Computed values

Within r2SCAN with HSE06 band edges, Al on Mg's site in LiMg2RuH7 [P63/mmc] (in equilibrium with the phases into which the crystal would decompose) is found to have a defect formation energy at the valence band maximum (q = +1) of -1.06 eV and a defect formation energy at the valence band maximum (q = 0) of 3.40 eV.

S-site N (NS) in ScAsS3 [Pnma] (site 4c at 0.3 0.25 0.21, in the growth that favours it most) was studied in r2SCAN+rVV10 with HSE06 band edges, where its defect formation energy at the valence band maximum (q = +1) equals 2.26 eV, its defect formation energy at the valence band maximum (q = 0) equals 3.28 eV and its defect formation energy at the valence band maximum (q = -1) equals 3.39 eV.

A vacant Se site (VSe) in calcium selenogallate [Fddd] (site 32h at 0.0 0.25 0.66, in the growth that favours it most) was studied in r2SCAN with HSE06 band edges (remark: further charges may be stable), where its defect formation energy at the valence band maximum (q = +2) equals -0.39 eV, its defect formation energy at the valence band maximum (q = +1) equals 1.44 eV, its defect formation energy at the valence band maximum (q = 0) equals 2.10 eV, its defect formation energy at the valence band maximum (q = -1) equals 4.38 eV and its defect formation energy at the valence band maximum (q = -2) equals 6.83 eV.

N on S's site in pyrite-type RuS2 [Pa-3] (in the growth that favours it most) was studied in r2SCAN with HSE06 band edges, where its defect formation energy at the valence band maximum (q = +1) equals 2.43 eV, its defect formation energy at the valence band maximum (q = 0) equals 3.17 eV and its defect formation energy at the valence band maximum (q = -1) equals 4.13 eV.

Within r2SCAN with HSE06 band edges, Ge vacancy in NbRhGe [F-43m] (in the growth that favours it most) (remark: further charges may be stable) is found to have a defect formation energy at the valence band maximum (q = +2) of 2.10 eV, a defect formation energy at the valence band maximum (q = +1) of 2.79 eV and a defect formation energy at the valence band maximum (q = 0) of 3.62 eV.

Within r2SCAN with HSE06 band edges, Al-site Mg (MgAl) in CuAlTeS [Cc] (in the growth that favours it most) is found to have a defect formation energy at the valence band maximum (q = 0) of 1.22 eV and a defect formation energy at the valence band maximum (q = -1) of 1.29 eV.

Within r2SCAN with HSE06 band edges, the Tb self-interstitial (Tb_i) in fergusonite terbium tantalate (in the growth that favours it most) (remark: further charges may be stable) is found to have a defect formation energy at the valence band maximum (q = +3) of -6.02 eV, a defect formation energy at the valence band maximum (q = +2) of -2.31 eV, a defect formation energy at the valence band maximum (q = +1) of 1.76 eV and a defect formation energy at the valence band maximum (q = 0) of 6.49 eV.

Within r2SCAN+rVV10 with HSE06 band edges, Te-site F (FTe) in ordered Mg0.5Zn0.5Te [P-4m2] (in the growth that favours it most) is found to have a defect formation energy at the valence band maximum (q = +1) of 0.29 eV, a defect formation energy at the valence band maximum (q = -1) of 3.78 eV, a defect formation energy at the valence band maximum (q = -2) of 6.75 eV and a defect formation energy at the valence band maximum (q = -3) of 9.74 eV.

Within r2SCAN with HSE06 band edges, Mg on Ca's site in CaMgGe2O6 [C2/c] (in the growth that favours it most) is found to have a defect formation energy at the valence band maximum (q = 0) of 0.45 eV.

Within r2SCAN with HSE06 band edges, interstitial Cl in B-Ta2O5 [C2/c] (in the growth that favours it most) (remark: further charges may be stable) is found to have a defect formation energy at the valence band maximum (q = +1) of 2.16 eV, a defect formation energy at the valence band maximum (q = 0) of 5.43 eV and a defect formation energy at the valence band maximum (q = -1) of 7.60 eV.

Within r2SCAN with HSE06 band edges, O-site N (NO) in delafossite copper scandium oxide [R-3m] (in the growth that favours it most) (remark: further charges may be stable) is found to have a defect formation energy at the valence band maximum (q = 0) of 4.25 eV and a defect formation energy at the valence band maximum (q = -1) of 4.99 eV.

Within r2SCAN with HSE06 band edges, S-site O (OS) in RbBS3 [P21/c] (site 4e at 0.06 0.7 0.87, in the growth that favours it most) (remark: further charges may be stable) is found to have a defect formation energy at the valence band maximum (q = +1) of 0.19 eV and a defect formation energy at the valence band maximum (q = 0) of 0.68 eV.

Within r2SCAN+rVV10 with HSE06 band edges, vanadium-site Ti (Ti_V) in V2O3(SeO3)2 [P21/c] (site 4e at 0.39 0.13 0.63, in the growth that favours it most) is found to have a defect formation energy at the valence band maximum (q = +2) of 0.41 eV, a defect formation energy at the valence band maximum (q = 0) of 2.33 eV and a defect formation energy at the valence band maximum (q = -1) of 3.32 eV.

Ca on Ti's site in Ca2TiO4 [Pnma] (in the growth that favours it most) was studied in r2SCAN with HSE06 band edges (remark: further charges may be stable), where its defect formation energy at the valence band maximum (q = +1) equals 2.98 eV, its defect formation energy at the valence band maximum (q = 0) equals 4.30 eV, its defect formation energy at the valence band maximum (q = -1) equals 5.58 eV and its defect formation energy at the valence band maximum (q = -2) equals 8.42 eV.

Zr on Y's site in 2H-YCuO2 [P63/mmc] (in the growth that favours it most) was studied in r2SCAN with HSE06 band edges, where its defect formation energy at the valence band maximum (q = +1) equals -0.29 eV, its defect formation energy at the valence band maximum (q = 0) equals 2.63 eV and its defect formation energy at the valence band maximum (q = -1) equals 5.24 eV.

Within r2SCAN with HSE06 band edges, Mg on Al's site in α-AlF3 [R-3c] (in the growth that favours it most) (remark: further charges may be stable) is found to have a defect formation energy at the valence band maximum (q = 0) of 1.11 eV and a defect formation energy at the valence band maximum (q = -1) of 4.28 eV.

Within r2SCAN+rVV10 with HSE06 band edges, a vacant Se site (VSe) in ordered ZnTe0.75Se0.25 [P-43m] (in the growth that favours it most) is found to have a defect formation energy at the valence band maximum (q = +2) of 0.39 eV, a defect formation energy at the valence band maximum (q = +1) of 1.81 eV and a defect formation energy at the valence band maximum (q = 0) of 2.32 eV.

Within r2SCAN+rVV10 with HSE06 band edges, a vacant Mg site (VMg) in ordered Mg0.5Cd0.5Te0.75Se0.25 [C2] (in the growth that favours it most) (remark: further charges may be stable) is found to have a defect formation energy at the valence band maximum (q = +3) of 1.54 eV, a defect formation energy at the valence band maximum (q = +2) of 1.40 eV, a defect formation energy at the valence band maximum (q = 0) of 2.24 eV, a defect formation energy at the valence band maximum (q = -1) of 2.76 eV and a defect formation energy at the valence band maximum (q = -2) of 3.98 eV.

A vacant La site (VLa) in LaCuSe2 [P21/c] (in the growth that favours it most) was studied in r2SCAN with HSE06 band edges, where its defect formation energy at the valence band maximum (q = +1) equals 2.62 eV, its defect formation energy at the valence band maximum (q = -1) equals 2.71 eV and its defect formation energy at the valence band maximum (q = -3) equals 3.62 eV.

Er on Pb's site in B1 PbSe (in the growth that favours it most) was studied in r2SCAN+rVV10 with HSE06 band edges (remark: further charges may be stable), where its defect formation energy at the valence band maximum (q = +1) equals -0.68 eV and its defect formation energy at the valence band maximum (q = 0) equals 0.04 eV.

Cu-site Mg (MgCu) in CuNbO3 [P21/c] (in the growth that favours it most) was studied in r2SCAN with HSE06 band edges (remark: further charges may be stable), where its defect formation energy at the valence band maximum (q = 0) equals 1.31 eV.

Mo vacancy in WMo3S8 [P-6m2] (site 2h at 1/3 2/3 0.25, in the growth that favours it most) was studied in r2SCAN+rVV10 with HSE06 band edges, where its defect formation energy at the valence band maximum (q = 0) equals 4.42 eV, its defect formation energy at the valence band maximum (q = -1) equals 4.88 eV and its defect formation energy at the valence band maximum (q = -2) equals 5.42 eV.

Within r2SCAN+rVV10 with HSE06 band edges, an In-on-Se antisite (InSe) in indium(III) selenide [Imm2] (site 2a at 0 0 0.28, in the growth that favours it most) (remark: further charges may be stable) is found to have a defect formation energy at the valence band maximum (q = +1) of 0.60 eV and a defect formation energy at the valence band maximum (q = -1) of 2.77 eV.

Within r2SCAN+rVV10 with HSE06 band edges, Sb-site Cr (CrSb) in Ag3SbSe4 [Pmn21] (in the growth that favours it most) is found to have a defect formation energy at the valence band maximum (q = +1) of 1.19 eV, a defect formation energy at the valence band maximum (q = 0) of 1.25 eV and a defect formation energy at the valence band maximum (q = -1) of 1.83 eV.